Ba4PbO5 (space group I4, #79), +3% (001) biaxial strain | DFT (PBEsol) | wavenumber of the lowest-lying optical phonon at the Brillouin zone centre (negative if imaginary): -98.28 cm-1 | relative permittivity εr (electronic contribution, averaged over directions): 4.967 | orientationally averaged refractive index in the long-wavelength limit: 2.229 | birefringence (ne − no): -0.019
BiPd2RhTe2 (space group Pnma, #62), (110) slab | DFT (PBEsol) | work function φ: 4.49 eV
FeB-type TiSi(210)/K(110) interface | r²SCAN+rVV10 | work of interfacial separation per unit area: 0.97 J/m² | work of adhesion (capped at twice the metal surface energy): 0.26 J/m² | contact angle θ: 0 degrees | equilibrium interfacial distance d0: 2.45 Å
UPAs (space group P4/nmm, #129) | mBEEF | calculated bandgap: 0.00 eV
Ti2SiO5 (space group I41/amd, #141) | r²SCAN+U | shear modulus: 58 GPa | E: 159 GPa
Y3AgAl3Ge2 (space group P-62m, #189) | r2SCAN meta-GGA | Al NQCC (absolute value): 3.35 MHz | frequency of the uppermost Al NQR line: 0.930 MHz | Vzz(Ge): -9.81 ×10²¹ V/m² | quadrupole asymmetry parameter for germanium: 0.00 | Ge NQCC (absolute value): 46.5 MHz | frequency of the uppermost Ge NQR line: 7.75 MHz
Rb2ZnNp3O12 (space group C2/m, #12) | r2SCAN meta-GGA | Np–O nearest-neighbor distance: 1.86 Å | Zn–O nearest-neighbor distance: 2.03 Å | Rb–O nearest-neighbor distance: 3.20 Å
CaZnAsF (space group P4/nmm, #129), temperature: 300 K | r2SCAN meta-GGA | median mean free path Λ of thermal energy carriers: 11 nm | median phonon group velocity (heat-carrying modes): 2.2 km s⁻¹ | median τ of heat-carrying phonons: 5.8 ps
LiSr2Al(CN2)4 (space group C2/c, #15), (11-1) slab, top layer LiAl, then 3 N | r2SCAN meta-GGA | change in distance of the outermost Li atoms from the slab midplane on relaxation: -0.29 Å | change in distance of the outermost Al atoms from the slab midplane on relaxation: -0.95 Å
elpasolite Cs2NaEuF6 | HSE06 hybrid DFT | calculated bandgap: 5.21 eV
CsLiPdO2 (space group C2/m) | HSE06 hybrid DFT | calculated bandgap: 2.42 eV
Ba2YCu3O7 (space group Pmmm) | DFT (PBEsol) | calculated bandgap: 0.00 eV
Nb2CSb2 (space group R-3m, #166) | r²SCAN+rVV10 (remark: elastically unstable) | stiffness matrix element C11: 185 GPa | stiffness matrix element C12: 74.5 GPa | stiffness matrix element C13: 18.2 GPa | stiffness matrix element C33: 55.7 GPa | stiffness matrix element C44: -1.0 GPa | stiffness matrix element C14: -1.2 GPa
BaYGaS4 (space group P21/m, #11) | r²SCAN+rVV10 | Vzz(Ba): -7.50 ×10²¹ V/m² | quadrupole asymmetry parameter for barium: 0.25 | Ba NQCC (absolute value): 42.8 MHz | frequency of the uppermost Ba NQR line: 21.6 MHz | Vzz(Y): -6.85 ×10²¹ V/m² | quadrupole asymmetry parameter for yttrium: 0.99
SrCrAmO4 (space group I4mm) | r²SCAN+U | electron DOS effective mass: 24 m0 | conduction band effective density of states Nc at room temperature: 3e+21 per cm³ | CB1–CB2 separation within the CBM spin channel: 0.01 eV | valence-band hole effective mass: 8.4 m0 | DOS effective mass m*_DOS (holes): 7.9 m0 | effective density of states for holes at room temperature: 5.6e+20 per cm³
LiI (space group P63mc, #186) | r²SCAN+rVV10 | E_above_hull: 0.0 meV per atom | energy of cohesion: 2.90 eV atom⁻¹ | mass per unit volume: 3.46 g/cm3 | ΔEf with SOC: -1.349 eV atom⁻¹; vs experiment: LiI (Fm-3m): cohesive energy 544 kJ/mol, or 2.82 eV per atom (sum over several changes of state); LiI (NaCl structure, Fm-3m): density 4.061 g/cm³ (298 K, X-ray density, X-ray diffraction); LiI (NaCl type, Fm-3m): formation enthalpy -64.6 kcal/mol (298 K)
EuGe2-type SrGe2, (02-21) slab | r2SCAN meta-GGA | work function φ: 3.57 eV
Zr2Mo (space group Cmcm, #63) | r2SCAN meta-GGA | absorptive part of the interband relative permittivity at 0.5 eV: 102 | absorptive part of the interband relative permittivity at 0.75 eV: 62 | absorptive part of the interband relative permittivity at 1 eV: 42 | absorptive part of the interband relative permittivity at 1.25 eV: 35 | absorptive part of the interband relative permittivity at 1.5 eV: 26 | absorptive part of the interband relative permittivity at 2 eV: 20
Ba2AgIrO6 (space group Fm-3m, #225) | r2SCAN meta-GGA | average spin moment ms per Ag site including the moments it induces: 0.82 μ_B | average spin moment ms per Ir site including the moments it induces: 2.68 μ_B
Cu3Cd2Ga (space group R-3m, #166) | r2SCAN meta-GGA | total magnetic moment per atom: 0.00 μB/atom
AgMgInSe3 (space group Cm, #8), electrons | HSE06 with spin–orbit coupling | peak thermoelectric power factor per relaxation time at room temperature: 1.6 ×10¹⁰ W/(m K² s) | peak thermoelectric power factor per relaxation time at 600 K: 4.2 ×10¹⁰ W/(m K² s) | peak thermoelectric power factor per relaxation time at 900 K: 7.5 ×10¹⁰ W/(m K² s)
AgCuTiTe3 (space group C2/m, #12) | HSE06 with spin–orbit coupling | intrinsic thermopower along the third most conductive direction at room temperature: 142 uV/K | intrinsic thermopower along the third most conductive direction at 600 K: 73 uV/K | intrinsic thermopower along the third most conductive direction at 900 K: 53 uV/K
BaNpO4(OH)·H2O (space group P-1, #2) | r²SCAN with spin–orbit coupling (remark: The undoped crystal's own electrons and holes change the coefficient by 10 μV/K or more up to 10¹⁸ per cm³ at 900 K, and the second set's often at heavier doping and lower temperature too. Those values hang on the gap, and on giving electrons and holes the same relaxation time. r2SCAN usually makes a gap too narrow. HSE06 gives these bands a gap of 3.18 eV; The holes are so heavy that they may hop rather than move in bands, which the calculation assumes) | intrinsic conductivity normalised by the scattering time τ along the axis of highest σ at 900 K: 0.0020 ×10¹⁸ per Ω m s | undoped σ/τ along the second-best conducting axis at 900 K: 0.0011 ×10¹⁸ per Ω m s | undoped electrical conductivity over relaxation time along the third principal axis at 900 K: 0.00039 ×10¹⁸ per Ω m s
YSi3 (space group I4/mmm, #139) | r2SCAN meta-GGA | median phonon energy weighted by contribution to the resistivity at 77 K: 15 meV